DFT results

## Cd4MgZnSe5Te [Cm]
PET-OMat-S (machine-learned potential) results
volume of the unit cell (Z = 2): 705.8 Å³

## La2SiN3 [C2/m]
r²SCAN results
unit cell volume: 410.6 Å³
number of formula units Z: 4

## RhNiAg2 intermetallic [P4/mmm]
GGA-PBEsol results
cell volume V (4 atoms): 57.03 Å³
volume per atom: 14.26 Å³

## PbCuAsS3 [Pmn21]
r²SCAN results
unit-cell volume: 555.6 Å³
number of formula units Z: 4

## Cs3NaBe2F8 [P-3m1]
r²SCAN results
unit-cell volume: 239.4 Å³
number of formula units Z: 1

## Pd2Zn3Al2 intermetallic [C2/m]
vdW-DF-cx results
volume of the unit cell (Z = 2): 198.3 Å³
volume per atom: 14.16 Å³

## La2AgIn8 intermetallic [P4/mmm]
r²SCAN results
cell volume (11 atoms): 289.2 Å³
volume per atom: 26.29 Å³

## Cr3Si-type Ti3Pt
GGA-PBEsol results
conventional cell volume (8 atoms): 123.4 Å³

## Tl2AgCuI4 [I-42m]
r2SCAN+rVV10 results
volume of the unit cell: 509.8 Å³
number of formula units Z: 2
volume per atom: 31.86 Å³

## Hg2Zn2Se3Te [C2]
Stillinger-Weber (force field) results
unit cell volume: 427.6 Å³
number of formula units Z: 2

## TiNi2Cu [P4/mmm]
GGA-PBEsol results
cell volume: 47.41 Å³
number of atoms in the cell: 4

## Ba2CaSeO6 [Fm-3m]
PBEsol+D3(BJ) results
unit cell volume: 534.9 Å³
number of formula units Z: 4